First-principles data

compound, symmetry, functional, remark, result
Al2NP, R3m, DFT (PBEsol), -, unit cell volume (hexagonal axes) 180.2 Å³; number of atoms in the cell 12
cubic double perovskite MgSr2TeO6, Fm-3m, PET-OMAD-S (machine-learned potential), -, conventional cell volume (Z = 4) 509.6 Å³; volume per atom 12.74 Å³
RaCa2MgSi2O8, P-3, r2SCAN meta-GGA, -, unit cell volume (14 atoms) 177.0 Å³
Ni2PtF8, C2/m, DFT (PBEsol), not the ground state, volume of the unit cell (Z = 2) 255.8 Å³; volume per atom 11.63 Å³
GeSeS, I212121, r2SCAN meta-GGA, -, volume of the unit cell 315.4 Å³; number of formula units Z 4
UAs2S6, P42/m, r2SCAN+rVV10, -, conventional cell volume 479.0 Å³; number of atoms in the cell 18; volume per atom 26.61 Å³
BaCdPF, P4/nmm, MACE-MPA-0 (machine-learned potential), -, cell volume (Z = 2) 186.4 Å³
KNaAl2Si2Te2Se6, P1, r2SCAN+rVV10, -, volume of the unit cell 407.4 Å³; number of formula units Z 1; volume per atom 29.10 Å³
PrVO4 (praseodymium orthovanadate), I41/amd, r2SCAN meta-GGA, -, cell volume (Z = 4) 356.2 Å³
D019 YAl3, P63/mmc, revTPSS, -, cell volume 154.5 Å³; number of atoms in the cell 8; volume per atom 19.31 Å³
orthorhombic LaInO3, Pnma, DFT (PBEsol), -, volume of the conventional unit cell (20 atoms) 278.4 Å³; volume per atom 13.92 Å³
In3Al2As5, R3m, DFT (PBEsol), -, volume of the conventional unit cell (hexagonal axes) 778.9 Å³; number of formula units Z 3
rock-salt SrSe, Fm-3m, DFT (PBE), -, volume of the unit cell (Z = 4) 250.3 Å³; volume per atom 31.29 Å³
CaCo4P2, P42/mnm, r2SCAN meta-GGA, -, unit cell volume 177.0 Å³; number of atoms in the cell 14; volume per atom 12.64 Å³
L21 TiMnCo2, -, r2SCAN meta-GGA, -, unit cell volume 200.0 Å³; number of formula units Z 4; volume per atom 12.50 Å³
Ga3AlN4, Pmn21, r2SCAN meta-GGA, -, cell volume 178.6 Å³; number of formula units Z 2; volume per atom 11.16 Å³
InAl2As3, I-4m2, SCAN, -, volume of the conventional unit cell 293.6 Å³; number of atoms in the cell 12
BaAu2GaGe, I-4m2, mBEEF, -, unit cell volume (Z = 2) 228.1 Å³; volume per atom 22.81 Å³
As2O5, P212121, r2SCAN meta-GGA, -, cell volume V (28 atoms) 342.7 Å³
YMoO3, Pnma, r2SCAN meta-GGA, not the ground state, unit cell volume 245.8 Å³; number of formula units Z 4
B2 MoW, -, LAK, -, volume of the unit cell 32.83 Å³; number of atoms in the cell 2
Mg2HfN2, P63mc, r2SCAN+rVV10, -, volume of the unit cell 133.6 Å³; number of atoms in the cell 10
Rb3NaAg2As2, Pm, r2SCAN+rVV10, -, unit cell volume 242.4 Å³; number of formula units Z 1
CdZnTe2, Pmm2, HSE06 hybrid DFT, -, unit cell volume 384.9 Å³; number of atoms in the cell 12